Q: What does DFT-r2SCAN give for trigonal BiCuMnO6 (bismuth copper manganese oxide) (space group P312, #149)?
A: The magnetic moment is 1.01 μB/formula unit.

Task: estimate the r2SCAN+U result for KFeP2O7 (space group P21/c).
Answer: net magnetic moment 0.00 μB/formula unit

Task: estimate the DFT-PBE result for cubic FePt intermetallic (space group Pm-3m, #221) (remark: not the ground state).
Answer: magnetic moment 3.41 μB/formula unit

Q: What does rev-vdW-DF2 give for rock-salt EuS (space group Fm-3m)?
A: The total spin moment is 6.9 μB per formula unit.

Task: estimate the r2SCAN+rVV10 result for Ca5As3 (space group P63/mcm) (remark: the magnetic order is undecided).
Answer: magnetic moment per formula unit 1.0 μB

Q: What does DFT-r2SCAN give for rhombohedral Lu10Mn12CuC18 (lutetium manganese copper carbide) (space group R3m, #160) (remark: the magnetic order is undecided)?
A: The total magnetic moment per formula unit is 0.95 μB.

Task: estimate the r2SCAN+rVV10 result for Pd3ThSe4 (space group Pm-3n).
Answer: total magnetic moment 0.00 μB per formula unit

Q: What does DFT-r2SCAN give for sinhalite (AlMgBO4)?
A: The total spin moment per formula unit is 0.00 μB.

Task: estimate the r2SCAN+U result for monoclinic Rb2FeSO4F2 (space group P2_1, #4).
Answer: total magnetization 0.00 μB per formula unit

Q: What does r2SCAN+rVV10 give for rhombohedral KNa3Li2Sb2 (potassium sodium lithium antimonide) (space group R-3m, #166)?
A: The net magnetic moment is 0.00 μB per formula unit.

Task: estimate the DFT-r2SCAN result for TlEuCu2O4 (space group P2/m).
Answer: total magnetic moment per formula unit 6.0 μB

Q: What does DFT-r2SCAN give for Y2Co5Zn5 (space group Pmmm)?
A: The net moment per formula unit is 6.73 μB.